crystal; space group; system; method; remark; result
fluorite-type BaF2; -; Mn dopant on a Ba site (MnBa); r2SCAN with HSE06 band edges; -; "charge-state transition level (+3/+2) under the CBM 8.59 eV; charge-state transition level (+2/+1) referenced to the VBM 2.87 eV; charge-state transition level (+2/+1) under the CBM 5.90 eV; charge-state transition level (+1/0) referenced to the VBM 3.67 eV; charge-state transition level (+1/0) under the CBM 5.09 eV"
Ni7Ti9O24; R3; -; DFT (r2SCAN); the magnetic order is undecided; magnetic moment 0.30 μ_B/atom
LaIrGa; P63/mmc; -; DFT (r2SCAN); -; "CIELAB lightness L* 77; a* value -3; CIELAB b* -1; chroma (C*ab) 3"
Hf3ZnO; Cmcm; -; DFT (r2SCAN); -; "shear modulus μ 89 GPa; E-modulus 226 GPa"
RbTlAgF6; C2; -; hybrid DFT (HSE06); -; "computed minimum direct band gap 3.13 eV; computed fundamental gap including spin–orbit effects 3.09 eV"
Zr4SiTe2; I4/mcm; -; DFT (r2SCAN); -; "unscreened free-carrier plasma energy ħω_p 1.85 eV; minimum unscreened plasma energy over polarizations 1.47 eV; lowest plasmon energy ħω_pl 18.03 eV; solar absorptance αs (opaque) 50 %; visible transmittance T_vis at a film thickness of 10 nm 30 %; energy width ΔE of the hyperbolic window 0.00 eV"
Ag2Ni2AsO6; C2/m; (1 3 -1) face, O termination above 2 O; DFT (r2SCAN); -; work function Φ 5.62 eV
Mo3S2Se2Te2; P3m1; -; r2SCAN+rVV10; -; "ρ 6.640 g/cm3; mean nearest-neighbor separation 2.529 angstrom; a-axis lattice constant 3.339 angstrom; lattice parameter c 19.81 angstrom; avg. NN distance at the Mo site (6 neighbors) 2.569 angstrom"
CsTmMo2O8; P-3m1; -; DFT (r2SCAN); -; E_f -2.65 eV/atom
ordered Sr1.5Ca0.5Ge; Ibam; -; DFT (r2SCAN); -; "dNN(Ca–Ge) 3.04 angstrom; dNN(Sr–Ge) 3.10 angstrom"
cuspidine-type La4Ga2O9; -; -; DFT (r2SCAN); -; "electron Fröhlich parameter αe 2.41; polaron binding energy for electrons 142 meV; polaron mass for electrons 0.89 m₀; average longitudinal optical (LO) phonon energy 57 meV"
BaZn3Al; I4mm; -; DFT-PBEsol; -; E_f -0.18 eV/atom
Ca2IrBiN; P4/mmm; -; DFT (r2SCAN); -; "reflectivity (450 nm) 44 %; reflectivity (550 nm) 49 %; reflectivity (633 nm) 51 %; reflectivity (650 nm) 51 %"
Ba2SrIn3; Cmmm; -; DFT (r2SCAN); -; "5p orbital population per Ba atom (occupied states) 6.0; Ba 5p-band center vs. EF (occupied states) -14.07 eV; 5s orbital population per In atom (occupied states) 1.7; In 5s-band center vs. EF (occupied states) -5.03 eV; 5p orbital population per In atom (occupied states) 2.6; In 5p-band center vs. EF (occupied states) -1.06 eV"
Sc3Mg3Pd2Pt; P-62m; -; DFT (r2SCAN); -; "shear modulus μ 23.2 GPa; E-modulus 64.0 GPa; ν 0.38; ρ 5.94 g/cm3; bulk modulus under hydrostatic loading 90.8 GPa; Ranganathan–Ostoja-Starzewski anisotropy index 0.31"
SnSeS; Pc; superlattice with 2/2 periodicity; DFT (r2SCAN); -; average electron effective mass 0.32 m₀
C22H24Cl4Cu2N6S2; P-1; -; hybrid DFT (HSE06); -; computed energy gap 3.28 eV
V3SI3Br4; Cm; -; hybrid DFT (HSE06); -; magnitude of the largest V magnetic moment within atomic spheres 1.86 Bohr magnetons
Ba3Cu; P4/mmm; -; DFT (r2SCAN); -; density of states at the Fermi energy 0.71 per eV per atom
Mg3HgSe2Te2; Amm2; -; PET-OMat-S (machine-learned potential); without LO-TO splitting; maximum zone-center phonon frequency (no LO-TO splitting) 281 cm-1
CaFeSiO4·H2O; Cc; -; r2SCAN+U; -; "electron m* at 11° relative to [10−1] 0.71 m₀; electron effective mass me* along the b direction 0.72 m₀; electron m* at 14° relative to [101] 0.79 m₀"
Ag2ZnScF7; Imm2; conduction electrons; HSE06 + SOC; -; "Seebeck coefficient at 300 K and a carrier concentration of 1e+18 cm⁻³ -425 μV K⁻¹; Seebeck coefficient at 300 K and a carrier concentration of 1e+19 cm⁻³ -232 μV K⁻¹; Seebeck coefficient at 300 K and a carrier concentration of 1e+20 cm⁻³ -79 μV K⁻¹"
Ba3Pb(SO4)4; Pm; -; DFT (r2SCAN); -; "stiffness matrix element C44 20.8 GPa; stiffness matrix element C55 27.6 GPa; stiffness matrix element C66 10.3 GPa; stiffness matrix element C15 2.3 GPa; stiffness matrix element C25 3.3 GPa; stiffness matrix element C35 -0.4 GPa"
Mg6Zn7; R-3m; -; DFT (r2SCAN); -; "400–700 nm absorption cross section per volume of a sphere in water in the small-particle limit 6.0 μm²/μm³; 700–1350 nm absorption cross section per volume of a sphere in water in the small-particle limit 1.7 μm²/μm³"